DFT results

Mn2ErSi2 (I4/mmm, tetragonal) was studied in r²SCAN (remark: metallic, and in good metals electrons carry most of the heat), where its Pugh's ductility index (B/G) equals 1.48, its longitudinal elastic wave velocity (vl) equals 5.94 km/s, its sound velocity vT (shear mode) equals 3.54 km/s, its Debye-averaged speed of sound equals 3.92 km/s, its Debye temperature θD equals 469 K and its lower limit of lattice thermal conductivity equals 1.2 W m-1 K-1.